Simulation summary

## orthorhombic BeAl2VO6 (beryllium aluminum vanadium oxide) (Pna2_1)
r2SCAN+U results
remark: the magnetic order is undecided
total magnetic moment: 1.0 μB per formula unit

## monoclinic PdRhTe4 (palladium rhodium telluride) (P2_1/c)
r2SCAN+rVV10 results
net moment per formula unit: 0.00 μB

## monoclinic TiNb2Te6 (titanium niobium telluride) (C2/m)
r2SCAN+rVV10 results
total magnetic moment: 1.21 μB per formula unit

## MnPtSe4 (C2/m)
HSE results
remark: other calculations of this phase find no net moment
net moment: 3.03 μB/formula unit

## tetragonal Zr-Ru-Co-Ga compound ZrRuCoGa (P4/nmm)
r²SCAN results
magnetic moment per formula unit: 0.22 μB

## tetragonal Mn-Fe-Co-Pt compound MnFe3Co3Pt (P4mm)
GGA-PBEsol results
remark: not the ground state
net magnetic moment per f.u.: 15.28 μ_B

## tetragonal K2TiOF4 (P4mm)
HSE results
net moment per formula unit: 0.00 μB

## orthorhombic FeNiB2 (iron nickel boride) (Amm2)
LDA results
total magnetic moment per formula unit: 0.44 μB

## tetragonal Ta-Mn-Al compound TaMn2Al5 (I4/mmm)
r²SCAN results
magnetic moment per formula unit: 5.0 μB

## orthorhombic PbCdTe2 (lead cadmium telluride) (P2_12_12_1)
r2SCAN+rVV10 results
total magnetic moment: 0.00 μB/formula unit

## Y3CoAlS7 (P63)
GGA-PBEsol results
remark: other calculations of this phase find no net moment
net moment per formula unit: 1.00 μB

## tetragonal Rb2CdBr2F2 (I4/mmm)
r2SCAN+rVV10 results
total spin moment per formula unit: 0.00 μB

## Pt5Te7 (P3m1)
r2SCAN+D4 results
magnetic moment: 0.00 μB per formula unit

## Li4VO4 (I-4)
GGA-PBE results
remark: another spin order may be lower
net magnetic moment: 1.00 μB/formula unit

## monoclinic BiSbTe4 (Cm)
r2SCAN+rVV10 results
total spin moment: 0.00 μB per formula unit

## rhombohedral ZnPdO3 (zinc palladium oxide) (R-3)
r²SCAN results
net magnetic moment per f.u.: 0.00 μ_B